{"formula": "AgHgAsS3", "sg": "Cc", "case": "(010) surface, ending in S over Hg", "xc": "r²SCAN", "filled surface states above valence top [eV]": 0.25, "tensile surface stress averaged over directions [N/m]": -0.3}
{"formula": "tetragonal ordered GaTe₀.₅Se₀.₅", "sg": "No. 99", "xc": "MACE-MPA-0 (machine-learned potential)", "lowest optical phonon at the zone centre (negative if imaginary) [cm⁻¹]": 48.17}
{"formula": "monoclinic SrCaU₂O₈", "sg": "No. 12", "xc": "r²SCAN", "bulk modulus [GPa]": 150}
{"formula": "tetragonal Ti₄Mo", "sg": "No. 87", "case": "uniaxial strain ε = +1.5% along [100]", "xc": "WC", "density of states within about 0.2 eV of the Fermi level [states/eV per atom]": 1.547}